DFT results

We ran PBEsol on MgPb5Cu4In4 (C2/m) and found that its cell volume V (Z = 2) is 629.7 Å³ and its volume per atom is 22.49 Å³. When ZrTa3C4 (C2/m) is calculated with PBEsol, the cell volume (Z = 2) is 181.5 Å³. We ran PET-OMAD-S (machine-learned potential) on Tl2GeClBr3 (Immm) and found that its unit-cell volume (14 atoms) is 444.0 Å³. When Ca1 Na1 P2 Pt2 (Imm2, #44) is calculated with PBE, the unit cell volume (12 atoms) is 236.0 Å³. We ran optB88-vdW on Al1 Ga2 N4 Sc1 (P-4m2, #115) and found that its unit cell volume is 96.74 Å³, its number of atoms in the cell is 8 and its volume per atom is 12.09 Å³. We ran r2SCAN+rVV10 on C34H30N2NiO12 (P-1) and found that its unit cell volume is 755.2 Å³ and its number of formula units Z is 1. We ran SevenNet-l3i5 (machine-learned potential) on Fe6 Ir1 Ni3 Ru2 (Cmmm, #65) and found that its volume of the unit cell is 292.1 Å³ and its number of formula units Z is 2. When Ca2 Ge1 Pd2 Sn3 (Cm, #8) is calculated with PET-OMat-S (machine-learned potential), the conventional cell volume is 363.9 Å³ and the number of formula units Z is 2. We ran r2SCAN+rVV10 on B1 H1 Mg2 O4 (Pnma, #62) and found that its unit cell volume is 280.6 Å³ and its number of atoms in the cell is 32. We ran PBEsol on Co3 Cu2 In2 Ni1 (Fmmm, #69) and found that its unit cell volume (32 atoms) is 410.1 Å³ and its volume per atom is 12.81 Å³. We ran PBE on Li2TaPO6 (R-3) and found that its unit cell volume (hexagonal axes, 30 atoms) is 273.6 Å³ and its volume per atom is 9.120 Å³. We ran r2SCAN on La2Ge2VN5 (P21) and found that its unit-cell volume is 316.6 Å³ and its number of formula units Z is 2. We ran r2SCAN on F6 Ti1 Zr1 (Fm-3m, #225) and found that its volume of the unit cell is 553.6 Å³ and its number of formula units Z is 4. We ran AM05 on Al5 Ta1 Ti1 Zr1 (P4/mmm, #123) and found that its unit cell volume (8 atoms) is 132.1 Å³. We ran r2SCAN on B2 Ru2 Th1 (Fddd, #70) and found that its unit cell volume (Z = 8) is 594.4 Å³. When C2 Hf1 V1 W1 (R3m, #160) is calculated with PBEsol, the unit cell volume (hexagonal axes, Z = 3) is 177.1 Å³. When Mn1 Ni1 Y1 Zn1 (R3m, #160) is calculated with r2SCAN, the unit cell volume (hexagonal axes) is 215.6 Å³ and the number of atoms in the cell is 12. We ran PET-OMAD-S (machine-learned potential) on Cd1 Cl4 Cu2 (P-42m, #111) and found that its cell volume is 158.8 Å³, its number of formula units Z is 1 and its volume per atom is 22.69 Å³. We ran PBEsol on Mn1 Mo1 Rh2 (P4/mmm, #123) (remark: not the ground state) and found that its cell volume (Z = 3) is 163.9 Å³ and its volume per atom is 13.66 Å³. We ran PBEsol on TiRe (Pm-3m) and found that its conventional cell volume is 29.32 Å³ and its number of atoms in the cell is 2. We ran r2SCAN on Al1 Fe8 Nb1 Ta2 (P3m1, #156) and found that its conventional cell volume is 159.0 Å³, its number of formula units Z is 1 and its volume per atom is 13.25 Å³. We ran r2SCAN on Ag1 Ga1 Mo2 O8 (P-3m1, #164) and found that its unit cell volume (12 atoms) is 175.2 Å³ and its volume per atom is 14.60 Å³. We ran PBEsol on ferroelectric lithium tantalate (R3c, #161) and found that its volume of the unit cell (hexagonal axes) is 316.4 Å³, its number of atoms in the cell is 30 and its volume per atom is 10.55 Å³. We ran r2SCAN on ruarsite (RuAsS) and found that its unit cell volume is 194.9 Å³ and its number of atoms in the cell is 12.